formula  symmetry  functional  remark  total magnetic moment per formula unit [μB]
Nb2GeSi2As  P4mm  r²SCAN  -  0.00
Al5 Cr2 O18 V5  No. 2  r²SCANh  -  0.00
NpOSe  P4/nmm  GGA-PBEsol  -  3.00
C2 N4 S1 Te1  No. 4  r²SCAN+D4  -  0.00
Al1 Mn1 Mo1  No. 107  r²SCAN  -  0.00
C1 Mn3 Zn2  No. 213  GGA-PBE  another spin order may be lower  5.41
antiperovskite FeNi₃N  -  r²SCAN  -  4.3
VRe2  Fd-3m  SCAN+rVV10  another spin order may be lower  1.52